Calculated properties

| formula | symmetry | method | remark | result |
|---|---|---|---|---|
| Sr5Tl3 | I4/mcm | r²SCAN | - | elastic modulus c11 34.9 GPa; elastic modulus c12 18.6 GPa; elastic modulus c13 18.4 GPa; elastic modulus c33 26.5 GPa; elastic modulus c44 14.5 GPa; elastic modulus c66 20.1 GPa |
| Ag(AsF6)2 | P-1 | r2SCAN+rVV10 | - | elastic modulus c24 1.1 GPa; elastic modulus c25 -0.8 GPa; elastic modulus c26 1.6 GPa; elastic modulus c34 3.7 GPa; elastic modulus c35 -1.0 GPa; elastic modulus c36 -3.8 GPa |
| YAgW2O8 | P-1 | r²SCAN | - | elastic modulus c44 27.6 GPa; elastic modulus c55 61.7 GPa; elastic modulus c66 53.2 GPa; elastic modulus c14 2.4 GPa; elastic modulus c15 -9.4 GPa; elastic modulus c16 -33.7 GPa |
| MnSnSe4 | P2/m | r2SCAN+rVV10 | - | elastic modulus c11 110 GPa; elastic modulus c12 29.9 GPa; elastic modulus c13 17.5 GPa; elastic modulus c22 107 GPa; elastic modulus c23 12.9 GPa; elastic modulus c33 28.4 GPa |
| PrNiIn4 | Cmcm | r²SCAN | - | elastic modulus c11 122 GPa; elastic modulus c12 42.5 GPa; elastic modulus c13 62.3 GPa; elastic modulus c22 122 GPa; elastic modulus c23 51.8 GPa; elastic modulus c33 107 GPa |
| Re2O4Cl5 | P1 | r2SCAN+rVV10 | - | elastic modulus c45 -1.4 GPa; elastic modulus c46 -2.0 GPa; elastic modulus c56 0.4 GPa |
| NaCdAs | Pnma | r²SCAN | - | elastic modulus c11 70.3 GPa; elastic modulus c12 17.3 GPa; elastic modulus c13 27.8 GPa; elastic modulus c22 85.8 GPa; elastic modulus c23 37.2 GPa; elastic modulus c33 87.6 GPa |
| Zn2InAsO6 | C2/c | r²SCAN | - | elastic modulus c44 91.6 GPa; elastic modulus c55 54.3 GPa; elastic modulus c66 25.0 GPa; elastic modulus c15 -2.0 GPa; elastic modulus c25 15.6 GPa; elastic modulus c35 -26.6 GPa |
| Y2Ni2Cu3 | C2/m | r²SCAN | - | elastic modulus c46 2.4 GPa |
| C26H22N4O10Zn2 | P-1 | r2SCAN+rVV10 | - | elastic modulus c44 11.9 GPa; elastic modulus c55 14.5 GPa; elastic modulus c66 9.9 GPa; elastic modulus c14 1.4 GPa; elastic modulus c15 3.3 GPa; elastic modulus c16 -2.1 GPa |
| BiVS2 | P-1 | r²SCAN | - | elastic modulus c24 -3.0 GPa; elastic modulus c25 2.4 GPa; elastic modulus c26 -0.1 GPa; elastic modulus c34 -9.3 GPa; elastic modulus c35 4.2 GPa; elastic modulus c36 0.3 GPa |
| zirconium cobalt (ZrCo) | Pnma | r²SCAN | - | elastic modulus c44 58.4 GPa; elastic modulus c55 45.5 GPa; elastic modulus c66 69.7 GPa |
| Ta2NiSe6 | C2/m | r2SCAN+rVV10 | - | elastic modulus c44 16.1 GPa; elastic modulus c55 13.3 GPa; elastic modulus c66 9.1 GPa; elastic modulus c15 4.1 GPa; elastic modulus c25 2.0 GPa; elastic modulus c35 12.1 GPa |
| Si2Se3S | Cm | r2SCAN+rVV10 | - | elastic modulus c46 1.8 GPa |
| Sr3Rh4Zn2 | C2/m | r²SCAN | - | elastic modulus c46 6.5 GPa |
| V2MnB2 | Immm | r²SCAN | - | elastic modulus c44 168 GPa; elastic modulus c55 215 GPa; elastic modulus c66 252 GPa |
| hexagonal close-packed xenon | - | r2SCAN+rVV10 | - | elastic modulus c11 8.4 GPa; elastic modulus c12 2.5 GPa; elastic modulus c13 1.7 GPa; elastic modulus c33 9.2 GPa; elastic modulus c44 2.3 GPa |
| Sc3NiGe3 | C2/m | r²SCAN | - | elastic modulus c11 198 GPa; elastic modulus c12 66.4 GPa; elastic modulus c13 53.8 GPa; elastic modulus c22 193 GPa; elastic modulus c23 76.1 GPa; elastic modulus c33 193 GPa |
| AgMgRuF6 | P-31c | r²SCAN | - | elastic modulus c11 99.9 GPa; elastic modulus c12 59.5 GPa; elastic modulus c13 44.5 GPa; elastic modulus c33 53.3 GPa; elastic modulus c44 16.5 GPa; elastic modulus c15 3.9 GPa |
| Y5SnS5 | C2/m | r2SCAN+rVV10 | - | elastic modulus c11 127 GPa; elastic modulus c12 20.4 GPa; elastic modulus c13 41.9 GPa; elastic modulus c22 182 GPa; elastic modulus c23 23.2 GPa; elastic modulus c33 149 GPa |
| Sr2PdIn | R3m | r2SCAN+rVV10 | elastically unstable | elastic modulus c11 43.2 GPa; elastic modulus c12 44.8 GPa; elastic modulus c13 12.3 GPa; elastic modulus c33 20.1 GPa; elastic modulus c44 6.3 GPa; elastic modulus c14 2.6 GPa |
| SrHfGe2O7 | C2 | r²SCAN | - | elastic modulus c46 20.1 GPa |
| TiV3O8 | Cc | r2SCAN+U | - | elastic modulus c44 60.6 GPa; elastic modulus c55 74.1 GPa; elastic modulus c66 52.5 GPa; elastic modulus c15 12.0 GPa; elastic modulus c25 7.3 GPa; elastic modulus c35 -2.4 GPa |
| Bi12O16F5 | P-1 | r²SCAN | - | elastic modulus c11 91.7 GPa; elastic modulus c12 41.6 GPa; elastic modulus c13 39.3 GPa; elastic modulus c22 92.1 GPa; elastic modulus c23 36.7 GPa; elastic modulus c33 70.0 GPa |